Simulation summary

Crystal  Space group  Method  Remark  Result
tetragonal SrPbSn2O6  I-42m  HSE06  -  unit-cell volume 266.8 Å³; number of atoms in the cell 20; volume per atom 13.34 Å³
triclinic C14H14N4  P-1  r²SCAN+rVV10  -  unit-cell volume 287.7 Å³; number of formula units Z 1
ZnAlAsSe  R3m  r²SCANh  -  volume of the unit cell (hexagonal axes) 272.5 Å³; number of atoms in the cell 12
tetragonal CaRuInGe2  P4/nmm  r2SCAN  -  unit cell volume (10 atoms) 211.5 Å³; volume per atom 21.15 Å³
Pb2Sn4ZnHgSe8  C2/m  PBEsol  -  cell volume (32 atoms) 813.2 Å³; volume per atom 25.41 Å³
monoclinic CsCr2TiO8  C2/m  r²SCAN+U  -  unit cell volume (Z = 2) 418.8 Å³
hexagonal Li2AgP  P63/mmc  MACE-MPA-0 (machine-learned potential)  -  volume of the conventional unit cell (Z = 2) 126.6 Å³
triclinic ordered Li2Si0.5Ge0.5S3  P1  r2SCAN  -  volume of the conventional unit cell 237.5 Å³; number of atoms in the cell 12
tetragonal Ba3Sc2Cr2As2O5  I4/mmm  SevenNet-l3i5 (machine-learned potential)  doubtful: it relaxed to a cell whose proportions differ from the given one's by over 8%  unit cell volume 571.9 Å³; number of formula units Z 2
orthorhombic Au2CuInSn4  Pmn21  PET-MAD-S 1.6 (machine-learned potential)  -  cell volume (16 atoms) 371.7 Å³; volume per atom 23.23 Å³
rhombohedral Sn7Si5C2  R3m  HSE06  -  unit cell volume (hexagonal axes) 954.3 Å³; number of formula units Z 3
hexagonal NiS  -  vdW-DF2  -  volume of the conventional unit cell 60.47 Å³; number of atoms in the cell 4
orthorhombic Ag2H2F5  Immm  r2SCAN  -  cell volume V (Z = 2) 239.7 Å³
Ga5Sb4Bi  R3m  SevenNet-l3i5 (machine-learned potential)  -  conventional cell volume (hexagonal axes) 910.4 Å³; number of formula units Z 3
tetragonal ZnAs2O4  P4/mnc  r²SCAN+rVV10  -  unit cell volume 429.8 Å³; number of atoms in the cell 28; volume per atom 15.35 Å³
tetragonal Cu2RhSn  P4/mmm  r2SCAN  -  cell volume 57.00 Å³; number of formula units Z 1
AgAuIn2Se4  I-4  r²SCAN+D3(BJ)  -  unit cell volume (Z = 2) 438.3 Å³
tetragonal BaIn6Pb2  P4/mmm  PBEsol  -  unit cell volume (9 atoms) 265.2 Å³
trigonal Ga5InN6  P3m1  r²SCAN+rVV10  -  unit cell volume 143.5 Å³; number of atoms in the cell 12; volume per atom 11.96 Å³
tetragonal Si7C  P-4m2  Tersoff (force field)  -  volume of the unit cell 137.0 Å³; number of formula units Z 1
SrIrSb2  Cmcm  r²SCAN+rVV10  -  cell volume V (16 atoms) 411.5 Å³
orthorhombic ZnGa2SnN4  Pmm2  r2SCAN  -  unit cell volume (8 atoms) 99.56 Å³
orthorhombic O  Fmmm  r²SCAN+rVV10  -  cell volume (8 atoms) 109.5 Å³; volume per atom 13.69 Å³
Hg4SSe2Te  P3m1  LDA  -  unit cell volume 230.1 Å³; number of atoms in the cell 8